Simulation summary

When cubic Ca₃Pd₃B₄O₁₂ [I4̄3d, no. 220] is calculated with r2SCAN+rVV10, the net moment is 0.00 μB per atom.
When Pd2Ni [I4/mmm] is calculated with optB88-vdW, the net moment is 0.51 μB per atom.
We ran r2SCAN+rVV10 on cubic Co₄IrNb [F4̄3m, no. 216] and found that its net moment is 1.24 μB per atom.
We ran r2SCAN meta-GGA on La3InGe [Fmmm] and found that its net moment is 0.11 μB per atom.
When tetragonal HfGeVO₆ [P4₂nm, no. 102] is calculated with r2SCAN+U, the net moment is 0.00 μB per atom.
We ran r2SCAN+rVV10 on rhombohedral MoVTa₃Se₁₀ [R3m, no. 160] and found that its net moment is 0.21 μB per atom.
We ran r2SCAN meta-GGA on tetragonal AgCrTi₂ [P4/mmm, no. 123] and found that its net moment is 0.24 μB per atom.
We ran r2SCAN meta-GGA on orthorhombic SnPb₂Pt₂NiCe₃ [Amm2, no. 38] and found that its net moment is 0.35 μB per atom.
When Y2Sc2CSb2 [I4/mmm] is calculated with r2SCAN meta-GGA, the net moment is 0.18 μB per atom.
When cubic RbCsGeCl₆ [F4̄3m, no. 216] is calculated with r2SCAN+rVV10, the net moment is 0.00 μB per atom.
When cubic BiPtMg [F4̄3m, no. 216] is calculated with r2SCAN meta-GGA, the net moment is 0.00 μB per atom.
We ran r2SCAN meta-GGA on Pd5Pt [P-6m2] and found that its net moment is 0.40 μB per atom.
When Y6O [Pnma] is calculated with r2SCAN meta-GGA, the net moment is 0.00 μB per atom.
We ran r2SCAN meta-GGA on orthorhombic FeMn [Imma, no. 74] and found that its net moment is 0.00 μB per atom.
We ran r2SCAN meta-GGA on trigonal Er₃AsS₂ [P3̄m1, no. 164] (remark: 4f moments left out) and found that its net moment is 0.00 μB per atom.
When tetragonal ThLaSe₂ [P4/mmm, no. 123] is calculated with DFT (PBEsol), the net moment is 0.00 μB per atom.
When hexagonal Ga₃Pd₂Gd [P6/mmm, no. 191] is calculated with PBEsol+SOC, the net moment is 1.16 μB per atom.
When orthorhombic Mn₂LaGeN [Cmcm, no. 63] is calculated with r2SCAN meta-GGA, the net moment is 0.00 μB per atom.
We ran r2SCAN meta-GGA on tetragonal SnBeCu₂Te₄ [I4̄2m, no. 121] and found that its net moment is 0.00 μB per atom.
We ran MS-PBEl on monoclinic NbFeSr₂O₆ [C2/m, no. 12] (-1.2% uniaxial strain parallel to [010]) (remark: not the ground state) and found that its net moment is 0.10 μB per atom.
When defect chalcopyrite CdIn2Te4 [I-4] is calculated with HSE06+D3, the net moment is 0.00 μB per atom.
We ran r2SCAN+rVV10 on orthorhombic HfCuCsS₃ [Cmcm, no. 63] and found that its net moment is 0.00 μB per atom.
When monoclinic Pt₇Ni₃ [C2/m, no. 12] is calculated with r2SCAN meta-GGA, the net moment is 0.49 μB per atom.
We ran HSE06+D3 on trigonal Ga₁₅ScS₁₆ [P3m1, no. 156] and found that its net moment is 0.00 μB per atom.